Computed values

HSE06 run on GaB4As3PSb (P1) finished: unit cell volume = 155.0 Å³, number of atoms in the cell = 10, volume per atom = 15.50 Å³
r²SCAN+rVV10 run on Cs2SiTeO6 (P-31c) finished: unit cell volume = 374.2 Å³, number of formula units Z = 2, volume per atom = 18.71 Å³
r²SCAN+rVV10 run on cesium sodium rhodium fluoride Cs2NaRhF6 (R-3m) finished: unit cell volume (hexagonal axes, Z = 6) = 1007 Å³
PBE+D4 run on Ba2TeSe (P4/mmm) finished: unit cell volume = 157.3 Å³, number of formula units Z = 1
r²SCAN run on Cs3ScF6 (P21/c) finished: unit cell volume = 442.0 Å³, number of atoms in the cell = 20
r²SCAN run on Ba3Ti3O6(BO3)2 (P31m) finished: unit cell volume = 258.0 Å³, number of formula units Z = 1
rMS-RPBEl run on NbMoPd intermetallic (P4/nmm) finished: unit cell volume = 96.73 Å³, number of atoms in the cell = 6
SevenNet-l3i5 (machine-learned potential) run on AuCu5Sn6 (C2/m) finished: unit cell volume (24 atoms) = 481.2 Å³, volume per atom = 20.05 Å³